PBEsol+DMFT run on Cr4VTe8 (space group P-3m1, no. 164), substitutional Cd impurity at the Cr site (Cd_{Cr}) (8-fold site), 1 in every 8 substituted finished: largest long-lived d-shell local moment in the paramagnetic state = 3.194 Bohr magnetons, largest instantaneous d-shell magnetic moment = 3.438 Bohr magnetons
r2SCAN+rVV10 run on Te2SO7 (space group Pmn2_1, no. 31), self-localized electron (remark: The perfect crystal gains by a distortion that a defect or a carrier set off in another calculation, so it is probably unstable at 0 K, and these numbers are for the undistorted form) finished: E_trap = 1.14 eV, energy level below the conduction band minimum = 3.03 eV, strain energy of the distorted lattice = 1.89 eV, hopping barrier = 0.48 eV
r2SCAN+rVV10 with HSE06 band edges run on P2/c LuTaO4(11-1) on I4/mmm Ca4Sb2O(001) finished: valence band offset E_v(film) − E_v(substrate) = -4.44 eV, conduction band offset E_c(film) − E_c(substrate) = -0.09 eV
rVV10 run on LiTeO3F (space group C2/m) finished: E_form = -1.4 eV per atom
r2SCAN+rVV10 run on HgPuO2(TeO3)2 (space group C2/m, no. 12) finished: electron effective mass m* = 8.10 m0
DFT-HSE06 run on BaGa2Ge2 (space group I4/mmm, no. 139), at the lattice parameters of BaSn2Ge2 finished: electronic density of states near the Fermi level (within about 0.2 eV) = 0.595 states/eV per atom
DFT-r2SCAN run on Eu3Pd4As4(112) surface (space group Pmmm, no. 47), As termination above As and EuPd finished: E_surf = 0.9 J/m2
DFT-r2SCAN run on K2MgRuH6 (space group P-3m1, no. 164) finished: K-projected mean phonon frequency = 108 1/cm, Mg-projected mean phonon frequency = 272 1/cm, Ru-projected mean phonon frequency = 173 1/cm, H-projected mean phonon frequency = 1014 1/cm
HSE06 with spin–orbit coupling run on Si0.53125Ge0.375Sn0.09375/Si0.46875Ge0.40625Sn0.125 heterojunction on a (110) Ge substrate finished: conduction band offset E_c(second layer) − E_c(first layer) = 0.0305 eV, valence band offset E_v(first layer) − E_v(second layer) = -0.0770 eV, theoretical E_g(first layer) = 0.835 eV, theoretical E_g(second layer) = 0.789 eV
r2SCAN with HSE06 band edges run on Pb3GeO5 (space group P21), F on O's site, site 2a at 0.12 0.69 0.89, in the growth that favours it most finished: E_form at the VBM (q = +1) = -1.69 eV, E_form at the VBM (q = 0) = 1.39 eV, E_form at the VBM (q = -1) = 3.99 eV
DFT-r2SCAN run on RuSiP3O11 (space group R-3c) finished: √⟨u²⟩ per Cartesian component for Ru at 298 K = 0.065 angstrom, √⟨u²⟩ per Cartesian component for Si at 298 K = 0.073 angstrom, √⟨u²⟩ per Cartesian component for P at 298 K = 0.073 angstrom, √⟨u²⟩ per Cartesian component for O at 298 K = 0.097 angstrom
r2SCAN+U run on double perovskite Ca2CoTeO6 finished: Co 3d orbital occupancy per atom = 7.2, DOS-weighted average of E − E_VBM over occupied Co 3d states = -2.62 eV, Te 5s orbital occupancy per atom = 0.7, DOS-weighted average of E − E_VBM over occupied Te 5s states = -9.82 eV, Te 5p orbital occupancy per atom = 1.2, DOS-weighted average of E − E_VBM over occupied Te 5p states = -5.92 eV
r2SCAN+rVV10 run on Ba6Bi2P (space group P2_1/c, no. 14) finished: average QTAIM atomic volume of Ba = 41.0 Å3, average QTAIM atomic volume of Bi = 64.4 Å3, average QTAIM atomic volume of P = 39.5 Å3
DFT-r2SCAN run on BaRh2Sn2 (space group I4/mmm, no. 139) finished: R(450 nm) = 49 %, R(550 nm) = 50 %, R(633 nm) = 48 %, R(650 nm) = 46 %
DFT-HSE06 run on Cs4Au3 (space group I-43d, no. 220) finished: theoretical bandgap energy = 0.0 eV
DFT-r2SCAN run on Cu3(PO4)2 (space group R3, no. 146) finished: energy separation to the next valence band of the same spin = 0.13 eV